Simulation summary

RbScSSe (space group R3m, no. 160) was studied in r²SCAN, where its cell volume (hexagonal axes, Z = 3) equals 311.9 Å³.
Ti4AlC2Se (space group P-6m2, no. 187) was studied in r²SCAN, where its cell volume equals 109.5 Å³, its number of atoms in the cell equals 8 and its volume per atom equals 13.69 Å³.
Within r²SCAN, Ag5Au6In (space group Immm) is found to have a cell volume (Z = 2) of 424.8 Å³.
Ba3IrO6 (space group P2_1/c, no. 14) was studied in r²SCAN, where its cell volume (Z = 2) equals 336.6 Å³.
Within SevenNet-0 (machine-learned potential), Ge2SSe (space group R-3m, no. 166) is found to have a cell volume (hexagonal axes) of 520.5 Å³ and a number of formula units Z of 6.
Within r²SCAN+rVV10, HgBiSb (space group I4mm, no. 107) is found to have a cell volume of 181.6 Å³, a number of atoms in the cell of 6 and a volume per atom of 30.26 Å³.
Cu3Rh (space group P6_3/mmc, no. 194) was studied in GGA-PBEsol, where its cell volume equals 95.89 Å³ and its number of atoms in the cell equals 8.
KLaTi2O6 (space group Pmm2) was studied in SevenNet-0 (machine-learned potential), where its cell volume (Z = 1) equals 123.6 Å³.
LaAg2 (space group Imma, no. 74) was studied in SevenNet-l3i5 (machine-learned potential), where its cell volume (Z = 4) equals 302.0 Å³.
Sr2Gd2O5 (space group Pbam, no. 55) was studied in r²SCAN, where its cell volume (36 atoms) equals 575.3 Å³ and its volume per atom equals 15.98 Å³.
Within r²SCAN, Pb2ZnSF4 (space group Pm, no. 6) is found to have a cell volume of 130.6 Å³, a number of formula units Z of 1 and a volume per atom of 16.33 Å³.
rutile GeO2 (space group P4_2/mnm, no. 136) was studied in SevenNet-l3i5 (machine-learned potential), where its cell volume equals 58.38 Å³ and its number of atoms in the cell equals 6.
Within PET-MAD-S 1.6 (machine-learned potential), Cd8Ge (space group I4/mmm, no. 139) is found to have a cell volume of 379.9 Å³ and a number of atoms in the cell of 18.
Hg2SeTe (space group P3m1) was studied in SCAN, where its cell volume equals 126.8 Å³ and its number of formula units Z equals 1.
Within HSE, YZnPO (space group R-3m) is found to have a cell volume (hexagonal axes) of 395.3 Å³ and a number of atoms in the cell of 24.
Within r²SCAN, LaCoGe2 (space group Cmcm) is found to have a cell volume of 307.2 Å³ and a number of formula units Z of 4.